Calculated properties

r²SCAN gives InPd14Te (P4/mmm) an absorption cross section per unit volume of a small sphere in water from 400 to 700 nm of 17 μm²/μm³ and an absorption cross section per unit volume of a small sphere in water from 700 to 1350 nm of 3.9 μm²/μm³.
HSE06 predicts that VTlSbCl6 (P312) has a maximum absolute local magnetic moment on V (atomic-sphere integration) of 2.50 μ_B.
r²SCAN gives L21 AlMnCu2 a magnetization of 0.86 T and a spin polarization ratio at the Fermi level of -9 %. Experimentally, it has a saturation magnetisation of 0.912 T (0 K).
r²SCAN predicts that ZnCuP2O7 (P-1) has an n-type DOS effective mass of 15 m_0, an effective conduction band density of states (300 K) of 1.5e+21 per cm³, a separation between the lowest conduction band and the next one of the same spin of 0.02 eV, a hole effective mass of 7.9 m_0, a hole density-of-states effective mass of 7.1 m_0 and a N_v at 300 K of 4.7e+20 per cm³.